Calculated properties

Sc2ZrN (Immm, #71) was studied in r²SCAN, where its convex hull distance ΔE_hull equals 106 meV atom⁻¹, its cohesive energy (E_coh) equals 5.63 eV per atom, its density of states at the Fermi level equals 0.77 per eV per atom, its γ_band equals 7.28 mJ/(mol K²) and its crystallographic density D_x equals 4.41 g/cc. Within r²SCAN, Sc2OsRh (Fm-3m, #225) is found to have a convex hull distance ΔE_hull of 22 meV atom⁻¹, a cohesive energy (E_coh) of 6.15 eV per atom, a density of states at the Fermi level of 0.48 per eV per atom, a γ_band of 4.48 mJ/(mol K²), a crystallographic density D_x of 9.67 g/cc and a spin-orbit-corrected formation energy per atom of -0.728 eV per atom. Within r2SCAN+rVV10, La6TeSe3S2 (C2/m, #12) is found to have a convex hull distance ΔE_hull of 32 meV atom⁻¹, a cohesive energy (E_coh) of 5.75 eV per atom, a density of states at the Fermi level of 0.58 per eV per atom, a γ_band of 16.3 mJ/(mol K²), a crystallographic density D_x of 6.22 g/cc and a spin-orbit-corrected formation energy per atom of -2.234 eV per atom. Within r²SCAN, MgZr2In (I4/mmm, #139) is found to have a convex hull distance ΔE_hull of 43 meV atom⁻¹, a cohesive energy (E_coh) of 4.11 eV per atom, a density of states at the Fermi level of 0.72 per eV per atom, a γ_band of 6.76 mJ/(mol K²) and a crystallographic density D_x of 6.11 g/cc. Within r²SCAN, BaIn2Sn6 (Immm) is found to have a convex hull distance ΔE_hull of 158 meV atom⁻¹, a cohesive energy (E_coh) of 3.03 eV per atom, a density of states at the Fermi level of 0.43 per eV per atom, a γ_band of 9.09 mJ/(mol K²), a crystallographic density D_x of 6.19 g/cc and a spin-orbit-corrected formation energy per atom of -0.100 eV per atom. Within r²SCAN, Cu2PtGa (Pmmn) is found to have a convex hull distance ΔE_hull of 26 meV atom⁻¹, a cohesive energy (E_coh) of 4.41 eV per atom, a density of states at the Fermi level of 0.28 per eV per atom, a γ_band of 2.68 mJ/(mol K²), a crystallographic density D_x of 12.4 g/cc and a spin-orbit-corrected formation energy per atom of -0.311 eV per atom. HfTi2Al3 (Cmmm, #65) was studied in r²SCAN, where its convex hull distance ΔE_hull equals 38 meV atom⁻¹, its cohesive energy (E_coh) equals 4.84 eV per atom, its density of states at the Fermi level equals 0.61 per eV per atom, its γ_band equals 8.70 mJ/(mol K²), its crystallographic density D_x equals 5.79 g/cc and its spin-orbit-corrected formation energy per atom equals -0.423 eV per atom. Rb2UTa3O12 (R-3m, #166) was studied in r²SCAN, where its convex hull distance ΔE_hull equals 65 meV atom⁻¹, its cohesive energy (E_coh) equals 6.50 eV per atom, its density of states at the Fermi level equals 0.36 per eV per atom, its γ_band equals 15.3 mJ/(mol K²), its crystallographic density D_x equals 6.31 g/cc and its spin-orbit-corrected formation energy per atom equals -2.909 eV per atom. V12Ni (R-3m, #166) was studied in r²SCAN, where its convex hull distance ΔE_hull equals 99 meV atom⁻¹, its cohesive energy (E_coh) equals 4.62 eV per atom, its density of states at the Fermi level equals 0.72 per eV per atom, its γ_band equals 22.0 mJ/(mol K²) and its crystallographic density D_x equals 6.36 g/cc. Ba2Ga3Ge (Pmm2, #25) was studied in r²SCAN, where its convex hull distance ΔE_hull equals 6 meV atom⁻¹, its cohesive energy (E_coh) equals 3.38 eV per atom, its density of states at the Fermi level equals 0.45 per eV per atom, its γ_band equals 6.30 mJ/(mol K²) and its crystallographic density D_x equals 5.44 g/cc. PaNiRh2 (P4/mmm, #123) was studied in r²SCAN, where its convex hull distance ΔE_hull equals 0.0 meV atom⁻¹, its cohesive energy (E_coh) equals 6.29 eV per atom, its density of states at the Fermi level equals 0.70 per eV per atom, its γ_band equals 6.64 mJ/(mol K²), its crystallographic density D_x equals 13.17 g/cc and its spin-orbit-corrected formation energy per atom equals -0.840 eV per atom. Within r²SCAN, Chevrel-phase YbMo6S8 is found to have a convex hull distance ΔE_hull of 0.0 meV atom⁻¹, a cohesive energy (E_coh) of 5.00 eV per atom, a density of states at the Fermi level of 0.79 per eV per atom, a γ_band of 28.1 mJ/(mol K²), a crystallographic density D_x of 6.06 g/cc and a spin-orbit-corrected formation energy per atom of -1.039 eV per atom. Within r²SCAN, Sr2CuGa3Sn4 (P-4m2, #115) is found to have a convex hull distance ΔE_hull of 98 meV atom⁻¹, a cohesive energy (E_coh) of 3.22 eV per atom, a density of states at the Fermi level of 0.27 per eV per atom, a γ_band of 6.3 mJ/(mol K²), a crystallographic density D_x of 6.07 g/cc and a spin-orbit-corrected formation energy per atom of -0.318 eV per atom. Within r²SCAN, NbMnSi (P4/nmm) is found to have a convex hull distance ΔE_hull of 43 meV atom⁻¹, a cohesive energy (E_coh) of 5.34 eV per atom, a density of states at the Fermi level of 0.49 per eV per atom, a γ_band of 3.48 mJ/(mol K²) and a crystallographic density D_x of 6.87 g/cc. NdMgCu4 (F-43m, #216) was studied in r²SCAN, where its convex hull distance ΔE_hull equals 0.0 meV atom⁻¹, its density of states at the Fermi level equals 0.44 per eV per atom, its γ_band equals 6.24 mJ/(mol K²) and its crystallographic density D_x equals 7.31 g/cc. Within r²SCAN, ScFeRuSi2 (I-4m2, #119) is found to have a convex hull distance ΔE_hull of 86 meV atom⁻¹, a cohesive energy (E_coh) of 5.53 eV per atom, a density of states at the Fermi level of 0.53 per eV per atom, a γ_band of 6.30 mJ/(mol K²) and a crystallographic density D_x of 5.71 g/cc. Within r²SCAN, Ti2Co3Ni (R-3m, #166) is found to have a convex hull distance ΔE_hull of 72 meV atom⁻¹, a cohesive energy (E_coh) of 4.96 eV per atom, a density of states at the Fermi level of 0.85 per eV per atom, a γ_band of 12.00 mJ/(mol K²) and a crystallographic density D_x of 7.35 g/cc. La3SnN (Pm-3m) was studied in r2SCAN+rVV10, where its convex hull distance ΔE_hull equals 0.0 meV atom⁻¹, its cohesive energy (E_coh) equals 5.38 eV per atom, its density of states at the Fermi level equals 0.62 per eV per atom, its γ_band equals 7.30 mJ/(mol K²), its crystallographic density D_x equals 6.92 g/cc and its spin-orbit-corrected formation energy per atom equals -1.187 eV per atom. Within r²SCAN, La5NiPb3 (P63/mcm) is found to have a convex hull distance ΔE_hull of 42 meV atom⁻¹, a cohesive energy (E_coh) of 4.32 eV per atom, a density of states at the Fermi level of 0.78 per eV per atom, a γ_band of 16.47 mJ/(mol K²), a crystallographic density D_x of 7.87 g/cc and a spin-orbit-corrected formation energy per atom of -0.698 eV per atom. Within r²SCAN, La3Cu7Zn2 (R-3m, #166) is found to have a convex hull distance ΔE_hull of 61 meV atom⁻¹, a cohesive energy (E_coh) of 3.66 eV per atom, a density of states at the Fermi level of 0.61 per eV per atom, a γ_band of 17.2 mJ/(mol K²) and a crystallographic density D_x of 7.87 g/cc. Within r2SCAN+rVV10, Cu2MgTe3 (P21/m, #11) is found to have a convex hull distance ΔE_hull of 111 meV atom⁻¹, a cohesive energy (E_coh) of 3.22 eV per atom, a density of states at the Fermi level of 0.26 per eV per atom, a γ_band of 3.66 mJ/(mol K²), a crystallographic density D_x of 5.98 g/cc and a spin-orbit-corrected formation energy per atom of -0.278 eV per atom. Within r²SCAN, K3Ag2HgF9 (C2/m, #12) is found to have a convex hull distance ΔE_hull of 27 meV atom⁻¹, a cohesive energy (E_coh) of 3.17 eV per atom, a density of states at the Fermi level of 0.09 per eV per atom, a γ_band of 3.0 mJ/(mol K²), a crystallographic density D_x of 4.70 g/cc and a spin-orbit-corrected formation energy per atom of -2.060 eV per atom. Within r²SCAN, CoCuSn4 (C2/c, #15) is found to have a convex hull distance ΔE_hull of 137 meV atom⁻¹, a cohesive energy (E_coh) of 3.47 eV per atom, a density of states at the Fermi level of 0.37 per eV per atom, a γ_band of 5.28 mJ/(mol K²), a crystallographic density D_x of 7.74 g/cc and a spin-orbit-corrected formation energy per atom of 0.140 eV per atom. Within r2SCAN+rVV10, Rb3BiU3Se8 (R-3m) is found to have a convex hull distance ΔE_hull of 7 meV atom⁻¹, a cohesive energy (E_coh) of 4.41 eV per atom, a density of states at the Fermi level of 0.23 per eV per atom, a γ_band of 8.2 mJ/(mol K²), a crystallographic density D_x of 6.02 g/cc and a spin-orbit-corrected formation energy per atom of -1.402 eV per atom. Within r²SCAN, CaRuGe3 (P63/mmc, #194) is found to have a convex hull distance ΔE_hull of 62 meV atom⁻¹, a cohesive energy (E_coh) of 4.42 eV per atom, a density of states at the Fermi level of 0.19 per eV per atom, a γ_band of 2.20 mJ/(mol K²) and a crystallographic density D_x of 6.43 g/cc. HfTaMo (Amm2, #38) was studied in r²SCAN, where its convex hull distance ΔE_hull equals 46 meV atom⁻¹, its cohesive energy (E_coh) equals 6.74 eV per atom, its density of states at the Fermi level equals 0.91 per eV per atom, its γ_band equals 6.42 mJ/(mol K²), its crystallographic density D_x equals 13.4 g/cc and its spin-orbit-corrected formation energy per atom equals -0.090 eV per atom. Zr6VAs2 (P-62m, #189) was studied in r²SCAN, where its convex hull distance ΔE_hull equals 84 meV atom⁻¹, its cohesive energy (E_coh) equals 5.61 eV per atom, its density of states at the Fermi level equals 0.77 per eV per atom, its γ_band equals 16.38 mJ/(mol K²) and its crystallographic density D_x equals 6.90 g/cc. ZrPd7Sb2 (I4/mmm) was studied in r²SCAN, where its convex hull distance ΔE_hull equals 32 meV atom⁻¹, its cohesive energy (E_coh) equals 4.52 eV per atom, its density of states at the Fermi level equals 0.32 per eV per atom, its γ_band equals 7.5 mJ/(mol K²), its crystallographic density D_x equals 9.97 g/cc and its spin-orbit-corrected formation energy per atom equals -0.568 eV per atom. Pd6PtGa2 (Fmmm, #69) was studied in r²SCAN, where its convex hull distance ΔE_hull equals 38 meV atom⁻¹, its cohesive energy (E_coh) equals 4.41 eV per atom, its density of states at the Fermi level equals 0.44 per eV per atom, its γ_band equals 9.36 mJ/(mol K²), its crystallographic density D_x equals 12.13 g/cc and its spin-orbit-corrected formation energy per atom equals -0.410 eV per atom. RbCaFe2Cl8 (C2/m, #12) was studied in r2SCAN+U+rVV10, where its convex hull distance ΔE_hull equals 88 meV atom⁻¹, its density of states at the Fermi level equals 0.72 per eV per atom, its γ_band equals 20.4 mJ/(mol K²) and its crystallographic density D_x equals 2.48 g/cc. Within r²SCAN, BaAgGe2 (Cmcm) is found to have a convex hull distance ΔE_hull of 54 meV atom⁻¹, a cohesive energy (E_coh) of 3.59 eV per atom, a density of states at the Fermi level of 0.27 per eV per atom, a γ_band of 2.56 mJ/(mol K²) and a crystallographic density D_x of 6.12 g/cc. L21 Ru2MnSb was studied in r²SCAN, where its convex hull distance ΔE_hull equals 0.0 meV atom⁻¹, its cohesive energy (E_coh) equals 4.83 eV per atom, its density of states at the Fermi level equals 0.41 per eV per atom, its γ_band equals 3.88 mJ/(mol K²), its crystallographic density D_x equals 10.51 g/cc and its spin-orbit-corrected formation energy per atom equals -0.234 eV per atom.